tetragonal Au5GaBi intermetallic (space group P4/mmm) by r²SCAN => average QTAIM charge of Au -0.28 e, average QTAIM charge of Ga 0.72 e, average QTAIM charge of Bi 0.66 e
tetragonal CaWO4 (calcium tungsten oxide) (space group I41/a) by r²SCAN => average QTAIM charge of Ca 1.67 e, average QTAIM charge of W 3.00 e, average QTAIM charge of O -1.17 e
trigonal RbLiTcCl6 (rubidium lithium technetium chloride) (space group P-31c) by r²SCAN+rVV10 => average QTAIM charge of Rb 0.89 e, average QTAIM charge of Li 0.91 e, average QTAIM charge of Tc 1.75 e, average QTAIM charge of Cl -0.59 e
monoclinic La6Ag3Zn intermetallic (space group P21/m) by r²SCAN => average QTAIM charge of La 1.00 e, average QTAIM charge of Ag -1.46 e, average QTAIM charge of Zn -1.59 e
monoclinic Ca2Cu2Ga3 intermetallic (space group C2/m) by r²SCAN => average QTAIM charge of Ca 1.33 e, average QTAIM charge of Cu -0.65 e, average QTAIM charge of Ga -0.45 e
monoclinic WP3O9 (space group Cc) by r²SCAN+U => average QTAIM charge of W 2.23 e, average QTAIM charge of P 3.91 e, average QTAIM charge of O -1.55 e
triclinic Fe2Ti3SnP6O24 (space group P1) by r²SCAN+U => average QTAIM charge of Fe 1.56 e, average QTAIM charge of Ti 2.28 e, average QTAIM charge of Sn 2.75 e, average QTAIM charge of P 3.91 e, average QTAIM charge of O -1.51 e
Sc4GeSiN2 (space group P-6m2) by r²SCAN => average QTAIM charge of Sc 1.63 e, average QTAIM charge of Ge -1.26 e, average QTAIM charge of Si -1.31 e, average QTAIM charge of N -1.98 e
CaZrBi (space group P4/nmm) by r²SCAN+rVV10 => average QTAIM charge of Ca 1.34 e, average QTAIM charge of Zr 0.49 e, average QTAIM charge of Bi -1.83 e
Gd3YO6 (space group Cmc21) by r²SCAN => average QTAIM charge of Gd 2.13 e, average QTAIM charge of Y 2.13 e, average QTAIM charge of O -1.42 e
orthorhombic Na2AgAlAs2 (sodium silver aluminum arsenide) (space group Ibam) by r²SCAN => average QTAIM charge of Na 0.83 e, average QTAIM charge of Ag -0.08 e, average QTAIM charge of Al 2.00 e, average QTAIM charge of As -1.79 e
orthorhombic CuFeIrS4 (copper iron iridium sulfide) (space group Imma) by r²SCAN => average QTAIM charge of Cu 0.59 e, average QTAIM charge of Fe 1.07 e, average QTAIM charge of Ir 0.64 e, average QTAIM charge of S -0.58 e
SrRh5Sb3 (space group Cmcm) by r²SCAN => average QTAIM charge of Sr 1.46 e, average QTAIM charge of Rh -0.47 e, average QTAIM charge of Sb 0.29 e
m-lithium metazirconate by r²SCAN => average QTAIM charge of Li 0.90 e, average QTAIM charge of Zr 2.61 e, average QTAIM charge of O -1.47 e
orthorhombic TaGa3 intermetallic (space group Imm2) by r²SCAN => average QTAIM charge of Ta 0.68 e, average QTAIM charge of Ga -0.23 e
rhombohedral CrGa intermetallic (space group R-3m) by r²SCAN => average QTAIM charge of Cr 0.38 e, average QTAIM charge of Ga -0.38 e
monoclinic Ba2Sr5Au4 intermetallic (space group C2/m) by r²SCAN => average QTAIM charge of Ba 0.99 e, average QTAIM charge of Sr 1.19 e, average QTAIM charge of Au -1.98 e
tetragonal Ti3MnPt12 intermetallic (space group P4/mmm) by r²SCAN => average QTAIM charge of Ti 1.70 e, average QTAIM charge of Mn 1.10 e, average QTAIM charge of Pt -0.52 e
orthorhombic IrB (iridium monoboride) (space group Cmcm) by r²SCAN => average QTAIM charge of Ir -0.47 e, average QTAIM charge of B 0.47 e
tetragonal La2Ni3RhP4 (lanthanum nickel rhodium phosphide) (space group P-4m2) by r²SCAN => average QTAIM charge of La 1.58 e, average QTAIM charge of Ni 0.00 e, average QTAIM charge of Rh -0.37 e, average QTAIM charge of P -0.69 e
orthorhombic Ca6GeSi2 (space group Immm) by r²SCAN => average QTAIM charge of Ca 1.24 e, average QTAIM charge of Ge -2.40 e, average QTAIM charge of Si -2.13 e
cubic Sm3Rh4Ge13 (samarium rhodium germanide) (space group Pm-3n) by r²SCAN => average QTAIM charge of Sm 1.58 e, average QTAIM charge of Rh -0.82 e, average QTAIM charge of Ge -0.11 e
Pd6BiSb (space group P4/mmm) by r²SCAN => average QTAIM charge of Pd -0.21 e, average QTAIM charge of Bi 0.65 e, average QTAIM charge of Sb 0.59 e
orthorhombic NbRuRhPd intermetallic (space group Pmmm) by r²SCAN => average QTAIM charge of Nb 1.44 e, average QTAIM charge of Ru -0.36 e, average QTAIM charge of Rh -0.54 e, average QTAIM charge of Pd -0.54 e
La2NiPt4Sn3 (space group P-4m2) by r²SCAN => average QTAIM charge of La 1.66 e, average QTAIM charge of Ni 0.03 e, average QTAIM charge of Pt -1.23 e, average QTAIM charge of Sn 0.52 e
Ca4PdAu3 (space group I4/mmm) by r²SCAN => average QTAIM charge of Ca 1.37 e, average QTAIM charge of Pd -1.33 e, average QTAIM charge of Au -1.39 e
tetragonal Ca4LaIn5 intermetallic (space group P4/mmm) by r²SCAN => average QTAIM charge of Ca 1.31 e, average QTAIM charge of La 1.17 e, average QTAIM charge of In -1.28 e
Ce5Ru3Al2 (space group R3) by r²SCAN => average QTAIM charge of Ce 1.02 e, average QTAIM charge of Ru -2.20 e, average QTAIM charge of Al 0.75 e
Sr2Co3O8 (space group P-1) by r²SCAN+U => average QTAIM charge of Sr 1.64 e, average QTAIM charge of Co 1.66 e, average QTAIM charge of O -1.03 e
Tl2YGaI6 (space group R3) by r²SCAN+rVV10 => average QTAIM charge of Tl 0.63 e, average QTAIM charge of Y 1.97 e, average QTAIM charge of Ga 0.59 e, average QTAIM charge of I -0.64 e
MgTiAu4 (space group P4/mmm) by r²SCAN => average QTAIM charge of Mg 1.65 e, average QTAIM charge of Ti 1.59 e, average QTAIM charge of Au -0.81 e
cubic Ni6Cu2N (nickel copper nitride) (space group Fm-3m) by r²SCAN => average QTAIM charge of Ni 0.17 e, average QTAIM charge of Cu 0.05 e, average QTAIM charge of N -1.12 e